First-principles data

| Compound | Space group | Method | Remark | Result |
|---|---|---|---|---|
| Sn3ZnN2 | P63/mmc | DFT (r2SCAN) | - | volume of the conventional unit cell (Z = 2) 200.9 Å³ |
| KTlSn2Br6 | R3 | r2SCAN+rVV10 | - | volume of the conventional unit cell (hexagonal axes, 30 atoms) 1060 Å³; volume per atom 35.34 Å³ |
| potassium thallium uranium oxide KTl3UO5 | P2/m | DFT (PBEsol) | - | cell volume V (Z = 2) 386.6 Å³; volume per atom 19.33 Å³ |
| Ga-Al compound GaAl2 | Immm | PET-MAD-S 1.6 (machine-learned potential) | - | conventional cell volume (6 atoms) 97.29 Å³ |
| silver nickel oxide | C2/c | DFT (r2SCAN) | - | unit-cell volume 182.3 Å³; number of atoms in the cell 16; volume per atom 11.40 Å³ |
| sodium cobalt manganese oxide NaCo2MnO6 | P1 | r2SCAN+U | - | volume of the conventional unit cell (10 atoms) 115.9 Å³; volume per atom 11.59 Å³ |
| Li2AgSb | F-43m | hybrid DFT (HSE06) | - | unit cell volume 289.4 Å³; number of atoms in the cell 16 |
| Rb3Mn3O2F8 | Amm2 | r2SCAN+U | - | conventional cell volume (Z = 2) 467.5 Å³; volume per atom 14.61 Å³ |
| PbCd2SSe2 | P3m1 | r2SCAN-L | - | volume of the conventional unit cell (6 atoms) 145.5 Å³ |
| Al4AsSe3 | I4/mmm | DFT (LDA) | - | unit-cell volume (Z = 2) 301.4 Å³ |
| BaTeO2 | C2/m | HSEsol | - | unit-cell volume 541.7 Å³; number of atoms in the cell 24; volume per atom 22.57 Å³ |
| layered perovskite Sr2MoO4 | I4/mmm | DFT (PBE) | - | conventional cell volume (Z = 2) 203.3 Å³ |
| Sr-Co-Al compound SrCo2Al9 | P6/mmm | MACE-MPA-0 (machine-learned potential) | - | unit cell volume 211.6 Å³; number of atoms in the cell 12 |
| GaAl2B2As5 | R3m | DFT (r2SCAN) | - | unit cell volume (hexagonal axes) 574.2 Å³; number of atoms in the cell 30 |
| Sc2TiSiC | P4/mmm | DFT (r2SCAN) | - | unit cell volume (5 atoms) 80.37 Å³ |
| MnS | P4/nmm | hybrid DFT (HSE06) | - | unit cell volume (Z = 2) 90.00 Å³ |
| Ca-Cu-Zn compound CaCu2Zn3 | P6/mmm | DFT (r2SCAN) | - | unit-cell volume 96.48 Å³; number of atoms in the cell 6; volume per atom 16.08 Å³ |
| Fe-Ir-Ga-Sn compound Fe4Ir2GaSn | P-4m2 | HSEsol | - | unit cell volume (Z = 1) 110.0 Å³ |
| Rh-Ni compound Rh5Ni3 | I-4m2 | DFT (PBEsol) | - | cell volume (Z = 2) 199.9 Å³ |
| Sc4TiCd5 | P4/mmm | DFT (PBEsol) | - | unit cell volume 205.2 Å³; number of formula units Z 1 |
| CdSn2ZnO4 | Imm2 | r2SCAN+rVV10 | - | volume of the unit cell 262.2 Å³; number of atoms in the cell 16 |
| TiWMoCo | Imm2 | r2SCAN+rVV10 | - | volume of the conventional unit cell (8 atoms) 117.1 Å³ |
| Ta-Ru compound TaRu | R-3m | DFT (PBEsol) | - | conventional cell volume (hexagonal axes, 6 atoms) 94.41 Å³ |
| In2TeS | Pmn2_1 | DFT (r2SCAN) | doubtful: it relaxed to a cell whose proportions differ from the given one's by over 8% | unit cell volume 240.3 Å³; number of formula units Z 2 |